Crystal, Space group, Functional, Result
hexagonal AlCaGe, "P-6m2, hexagonal", DFT (r2SCAN), "electrons per atom (filled shells, Al 3p) 2.5; band centre from the Fermi level (filled shells, Al 3p) -3.59 eV; electrons per atom (filled shells, Ge 4s) 1.3; band centre from the Fermi level (filled shells, Ge 4s) -9.59 eV; electrons per atom (filled shells, Ge 4p) 3.6; band centre from the Fermi level (filled shells, Ge 4p) -3.25 eV"
NaBiGeCl6, P42nm, r²SCAN+rVV10, "electrons per atom (filled shells, Bi 6s) 2.0; band centre from the valence band top (filled shells, Bi 6s) -9.66 eV; electrons per atom (filled shells, Bi 6p) 1.8; electrons per atom (filled shells, Ge 4s) 2.0; band centre from the valence band top (filled shells, Ge 4s) -5.74 eV; electrons per atom (filled shells, Ge 4p) 1.5"
monoclinic Ge4Nb3Sc2, "P21/c, monoclinic", DFT (r2SCAN), "electrons per atom (filled shells, Ge 4p) 3.0; band centre from the Fermi level (filled shells, Ge 4p) -3.17 eV"
tetragonal Fe2Si2U, "I4/mmm, tetragonal", DFT (r2SCAN), "electrons per atom (filled shells, U 6d) 3.0; band centre from the Fermi level (filled shells, U 6d) -3.05 eV; electrons per atom (filled shells, U 5f) 2.9; band centre from the Fermi level (filled shells, U 5f) -0.57 eV; electrons per atom (filled shells, Fe 3d) 6.7; band centre from the Fermi level (filled shells, Fe 3d) -2.64 eV"
C15H19NO3S, P-1, r²SCAN+rVV10, "electrons per atom (filled shells, N 2p) 3.8; band centre from the valence band top (filled shells, N 2p) -3.98 eV; electrons per atom (filled shells, S 3p) 4.0; band centre from the valence band top (filled shells, S 3p) -2.21 eV"
Ba3Cu2Ga4, P-6m2, DFT (r2SCAN), "electrons per atom (filled shells, Ga 4p) 2.6; band centre from the Fermi level (filled shells, Ga 4p) -1.97 eV"
hexagonal Au2Ga2ScZr, "P-6m2, hexagonal", DFT (r2SCAN), "electrons per atom (filled shells, Sc 3d) 1.8; band centre from the Fermi level (filled shells, Sc 3d) -2.05 eV; electrons per atom (filled shells, Zr 4d) 3.0; band centre from the Fermi level (filled shells, Zr 4d) -2.26 eV; electrons per atom (filled shells, Au 5d) 9.5; band centre from the Fermi level (filled shells, Au 5d) -5.34 eV"
Cu5ZnGaAl2, Cmc21, DFT (r2SCAN), "electrons per atom (filled shells, Ga 4p) 2.7; band centre from the Fermi level (filled shells, Ga 4p) -3.85 eV; electrons per atom (filled shells, Al 3p) 2.6; band centre from the Fermi level (filled shells, Al 3p) -4.05 eV"
monoclinic Ac2Te6Tl3Y, "C2/m, monoclinic", r²SCAN+rVV10, "electrons per atom (filled shells, Tl 6s) 1.9; band centre from the valence band top (filled shells, Tl 6s) -4.95 eV; electrons per atom (filled shells, Tl 6p) 1.0; electrons per atom (filled shells, Y 4d) 1.8; electrons per atom (filled shells, Ac 6d) 1.9; electrons per atom (filled shells, Ac 5f) 0.4"
hexagonal AuMgZr, "P63/mmc, hexagonal", DFT (r2SCAN), "electrons per atom (filled shells, Zr 4d) 3.5; band centre from the Fermi level (filled shells, Zr 4d) -2.09 eV; electrons per atom (filled shells, Au 5d) 9.5; band centre from the Fermi level (filled shells, Au 5d) -5.37 eV"
Sr2LaMg9, R-3m, DFT (r2SCAN), "electrons per atom (filled shells, La 5d) 2.8; band centre from the Fermi level (filled shells, La 5d) -1.15 eV; electrons per atom (filled shells, La 4f) 0.1; band centre from the Fermi level (filled shells, La 4f) -0.71 eV"
cubic MnRhRuZn, "F-43m, cubic", DFT (r2SCAN), "electrons per atom (filled shells, Mn 3d) 5.5; band centre from the Fermi level (filled shells, Mn 3d) -2.65 eV; electrons per atom (filled shells, Ru 4d) 7.6; band centre from the Fermi level (filled shells, Ru 4d) -2.18 eV; electrons per atom (filled shells, Rh 4d) 8.5; band centre from the Fermi level (filled shells, Rh 4d) -2.59 eV"
SrCuGaSi2, I-4m2, DFT (r2SCAN), "electrons per atom (filled shells, Si 3p) 3.3; band centre from the Fermi level (filled shells, Si 3p) -3.61 eV"
monoclinic Al3C3Ti2V4, "C2/c, monoclinic", DFT (r2SCAN), "electrons per atom (filled shells, C 2p) 3.3; band centre from the Fermi level (filled shells, C 2p) -4.25 eV"
Sr4AgAu, P4/mmm, DFT (r2SCAN), "electrons per atom (filled shells, Ag 4d) 9.9; band centre from the Fermi level (filled shells, Ag 4d) -5.23 eV; electrons per atom (filled shells, Au 5d) 9.9; band centre from the Fermi level (filled shells, Au 5d) -4.80 eV"
rucklidgeite (PbBi2Te4), R-3m, r²SCAN+rVV10, "electrons per atom (filled shells, Pb 6s) 1.9; band centre from the valence band top (filled shells, Pb 6s) -7.75 eV; electrons per atom (filled shells, Pb 6p) 1.8; electrons per atom (filled shells, Bi 6s) 2.0; band centre from the valence band top (filled shells, Bi 6s) -10.89 eV; electrons per atom (filled shells, Bi 6p) 2.6"